{"compound": "CoNi2Ga", "space_group": "P4/mmm", "system": "uniaxial strain ∥ [001]: -3%, transverse dimensions constant", "method": "r2SCAN+rVV10", "net magnetization [μ_B/atom]": 0.5}
{"compound": "cubic Mn3Ga", "space_group": "Fm-3m", "system": "under 6 GPa", "method": "PBEsol", "net magnetization [μ_B/atom]": 0.0, "measured": "Mn3Ga (cubic D0_3, Fm-3m): saturation moment per atom 0.133 μB (film, 300 K, on V-buffered MgO, possible atomic disorder)"}
{"compound": "PaHBr2", "space_group": "P63/mmc", "method": "r2SCAN+rVV10", "net magnetization [μ_B/atom]": 0.5}
{"compound": "NaCeTi2O6", "space_group": "Pmn21", "method": "r2SCAN+U", "net magnetization [μ_B/atom]": 0.0}
{"compound": "L12 Fe3Ge", "system": "under biaxial strain of +1.6% in the (001) plane", "method": "mBEEF", "net magnetization [μ_B/atom]": 1.9, "measured": "unstrained Fe3Ge (cubic, Pm-3m): saturation moment per atom 1.65 μB"}
{"compound": "Ti2VPtN", "space_group": "P4/mmm", "method": "r2SCAN", "net magnetization [μ_B/atom]": 0.0}
{"compound": "MoZn3", "space_group": "Pm-3m", "method": "r2SCAN", "net magnetization [μ_B/atom]": 0.0}
{"compound": "ErPt", "space_group": "Pnma", "method": "PBEsol", "net magnetization [μ_B/atom]": 1.3}